- MgPt6Sb (space group P4/mmm, tetragonal): r2SCAN meta-GGA unscreened Drude plasma frequency ħω_p 3.38 eV, lowest plasmon frequency 22.82 eV, total solar absorptance of an opaque surface 41 %, VLT (10 nm film) 12 %, energy width ΔE of the hyperbolic window 0.00 eV, avg. Im ε_inter for λ from 800 to 2500 nm 30
- C20H16Cl2N2O4Zn2 (space group P-1, triclinic): r2SCAN+rVV10 effective mass of electrons 5.40 m_e
- Cl48InK7Rb16Rh8 (space group P-3m1, trigonal): r2SCAN meta-GGA shear modulus μ 7 GPa, Young's modulus 16 GPa
- hexagonal La2O3 (space group P-3m1, trigonal), N dopant on an O site complexed with a N dopant on an O site: r2SCAN meta-GGA (remark: N_O–N_O(+4) may not be converged; a level of N_O–N_O may be missing) charge-state transition level (4+/3+) referenced to the VBM 1.08 eV
- Fr4ClBr3 (space group Pm-3m), Se substituting for Br, 1 in 12: HSE06 hybrid DFT calculated largest energy gap near the Fermi level 2.271 eV, calculated gap between the highest occupied and lowest unoccupied levels 1.509 eV, cell spin magnetic moment 1 Bohr magnetons
- STe5Zn6 (space group Cm, monoclinic), ε_biax = +1% in the (001) plane: r2SCAN+D3(BJ) (remark: without LO-TO splitting) highest-frequency Γ mode without LO–TO splitting 273 1/cm
- C6H16Br4Cu2N2 (space group P2_1/c, monoclinic): r2SCAN+rVV10 electron effective mass me* along the b direction 0.64 m_e, electron effective mass along [10−1] 0.65 m_e, me* (24° from [101]) 1.2 m_e
- FeO24P6W3 (space group P1, triclinic): HSE06 hybrid DFT high-frequency dielectric constant ε∞ 3.40, refractive index 1.84, birefringence 0.031, reflectance R (hν < Eg) 0.088, electronic polarizability 49.5 Å³ per formula unit
- melt-quenched amorphous As5Te81Se14: r2SCAN+rVV10 (remark: a learned potential made the glass) ρ 5.558 g cm⁻³, Young's modulus 19.648 GPa, average coordination number 2.321, average distance between bonded atoms 2.775 Å, formation energy E_f 0.114 eV/atom
- Zr6BI12 (space group R-3): r2SCAN+rVV10 elastic tensor component C15 0.2 GPa
- Ag3Au5 (space group Amm2, orthorhombic): M11-L density of states within about 0.2 eV of the Fermi energy 0.263 states/eV per atom
- Al9MgPt2 (space group I4_1/amd, tetragonal): r2SCAN meta-GGA shear modulus μ 42.4 GPa, Young's modulus 113 GPa, lateral contraction ratio ν 0.33, mass density 5.46 g cm⁻³, bulk modulus 108 GPa, universal anisotropic index 0.03
- Ni3P (space group I-4, tetragonal): r2SCAN meta-GGA magnetic moment per atom 0.00 Bohr magnetons per atom
- Nb2Ni (space group I4/mcm): r2SCAN meta-GGA bulk modulus K 203 GPa
- CrNbGaC (space group P6_3/mmc, hexagonal), random solid solution: r2SCAN meta-GGA V/N 13.2 Å3/atom
- S2TeY2 (space group Immm, orthorhombic): r2SCAN+rVV10 magnetic moment per atom 0.00 Bohr magnetons per atom
- AlCZr (space group P4/nmm, tetragonal): r2SCAN meta-GGA bulk resistivity × MFP, c direction 14.45 10⁻¹⁶ Ω m²
- ordered Sr0.75Ca0.25O (space group Pm-3m, cubic): r2SCAN meta-GGA orientationally averaged electronic relative permittivity εr,∞ 3.526, directionally averaged long-wavelength refractive index 1.878, birefringence (ne − no) 0.000
- GeMg2O6Sn (space group C2/m, monoclinic), 1/1 SL: MS0 threshold energy for strong absorption (10 per micrometer) 4.580 eV, reflectance at 589 nm 10.83 %, real refractive index (589 nm) 1.981, k at 589 nm 0.000, real refractive index (193 nm) 2.173, k at 193 nm 0.451
- AlCo2Ir2Mn2Si (space group P-4m2, tetragonal): r2SCAN meta-GGA L* value 73, color coordinate a* 1, CIELAB b* -4, metric chroma C*ab 4
- Gd2(BO3)F3 (space group P21/c): r2SCAN meta-GGA ΔE_hull 11 meV/atom, atomization energy per atom 6.61 eV/atom, mass density 6.72 g cm⁻³
- Sc2CoPt (space group P4/mmm): r2SCAN meta-GGA magnetic moment per atom 0.19 Bohr magnetons per atom
- pyrochlore Gd2O7Sn2, temp. 300 K: r2SCAN meta-GGA frequency below which phonons contribute 50% of κL 50 1/cm, frequency below which phonons contribute 90% of κL 177 1/cm
- Co3FeY2 (space group P6_3/mmc, hexagonal): r2SCAN meta-GGA formation enthalpy -0.07 eV/atom
- B2Cs2LaLiO6 (space group Pbcm, orthorhombic): r2SCAN meta-GGA ΔE_hull 0.0 meV/atom, atomization energy per atom 5.74 eV/atom, mass density 4.59 g cm⁻³
- Zr2CuZn16 (space group R3m): r2SCAN meta-GGA Zr 4d contribution to N(EF) in states per eV per Zr atom 0.89, Cu 3d contribution to N(EF) in states per eV per Cu atom 0.049, Zn 3d contribution to N(EF) in states per eV per Zn atom 0.005
- Sc3TiRh4 (space group P4/mmm): r2SCAN meta-GGA average partial charge on scandium by Bader partitioning 1.57 e, average partial charge on titanium by Bader partitioning 1.50 e, average partial charge on rhodium by Bader partitioning -1.55 e
- orthorhombic perovskite GaHoO3: r2SCAN meta-GGA V/N 10.9 Å3/atom
- Cs2O12Os3Rb (space group R-3m, rhombohedral): r2SCAN meta-GGA nearest-neighbour bond length d(Os–O) 1.76 Å, nearest-neighbour bond length d(Rb–O) 2.92 Å, nearest-neighbour bond length d(Cs–O) 3.07 Å
- AgAsHg2O4 (space group Pbam, orthorhombic): HSE06 hybrid DFT calculated lowest direct bandgap 1.87 eV, calculated Eg^SOC 1.88 eV, calculated min. direct gap (incl. SOC) 1.88 eV
- O2Si (space group C2, monoclinic), ε_biax = -0.8% in the (010) plane: non-SCC DFTB (tight binding) lowest optical phonon frequency at Γ (imaginary shown as negative) 44.87 1/cm
- cubic ZrIr3(100) grown on hexagonal YSi2(10-10): r2SCAN+rVV10 ideal work of separation (W_sep) 6.76 J m-2, shortest interfacial contact distance 2.34 Å, contact potential difference V_CPD 0.595 eV